We ran DFT (PBEsol) on Na<sub>2</sub>AgBr<sub>3</sub> [Immm] and found that its unit cell volume (12 atoms) is 297.7 Å³.